Calculated properties

Compound, Symmetry, Functional, Result
ilmenite-type sodium manganese trichloride, -, LDA, "unit cell volume (hexagonal axes, 30 atoms) 641.2 Å³"
AgRbSiCl6, P312, HSE, unit cell volume (Z = 1) 271.0 Å³
AlScY2N4, C2/m, GGA-PBEsol, unit cell volume (16 atoms) 193.1 Å³
Ta3HfC2O2, P3m1, MACE-MPA-0 (machine-learned potential), unit cell volume 92.56 Å³; number of formula units Z 1
Al4Nb4Zr2C9, R-3m, r²SCAN, unit cell volume (hexagonal axes) 661.8 Å³; number of formula units Z 3
ZnAgPd2, P4/mmm, HSE12s, unit cell volume 61.07 Å³; number of atoms in the cell 4
Ni2Cu2IrTa, Imm2, HSE, unit cell volume 147.1 Å³; number of atoms in the cell 12
AgCu4NiSn2, Pm, GGA-PBEsol, unit cell volume 114.7 Å³; number of atoms in the cell 8
silver tantalate, R-3c, r²SCAN, unit cell volume (hexagonal axes) 363.3 Å³; number of atoms in the cell 30
NiRh2Sc, P4/mmm, LDA, unit cell volume 53.69 Å³; number of formula units Z 1
Hf2Cu2In, P4/mbm, r²SCAN, unit cell volume 174.6 Å³; number of atoms in the cell 10
ordered W1.5Mo1.5Te4, R3, r²SCAN+rVV10, unit cell volume (hexagonal axes) 1077 Å³; number of atoms in the cell 42; volume per atom 25.65 Å³
Pd2AsTe, P-6m2, MACE-MPA-0 (machine-learned potential), unit cell volume (4 atoms) 80.29 Å³; volume per atom 20.07 Å³
BiSb3Se6, Cm, HSE06+D3(BJ), unit cell volume (Z = 2) 532.7 Å³
Al3Ag5, C2, EAM (force field), unit cell volume (16 atoms) 267.8 Å³; volume per atom 16.74 Å³
Mo2V3TiHf, C2/m, HSE, unit cell volume 431.0 Å³; number of formula units Z 4